DFT results

r²SCAN + SOC run on Mn2Au in I4/mmm finished: magnetic anisotropy constant = -9.71 MJ/m³, magnetic anisotropy energy = -1.4 meV per magnetic atom
r²SCAN + SOC run on Fe2AlO4 in I-4m2 finished: magnetic anisotropy constant = 0.99 MJ/m³, magnetic anisotropy energy = 0.22 meV per magnetic atom